Calculated properties

Task: estimate the HSE06 result for the point defect H$_\text{i}$ in monoclinic Cd1 P1 Sb1 in C2.
Answer: (0/+1) thermodynamic transition level above the valence band edge 0.71 eV and (0/+1) thermodynamic transition level below the conduction band edge 0.00 eV

Q: What does r2SCAN + spin-orbit coupling give for holes in hexagonal F3 Sc1 in P6/mmm?
A: The Seebeck coefficient S at room temperature and doping concentration 1e+18 cm⁻³ is 774 uV/K, the Seebeck coefficient S at room temperature and doping concentration 1e+19 cm⁻³ is 576 uV/K, the Seebeck coefficient S at room temperature and doping concentration 1e+20 cm⁻³ is 378 uV/K and the Seebeck coefficient S at room temperature and doping concentration 1e+21 cm⁻³ is 185 uV/K.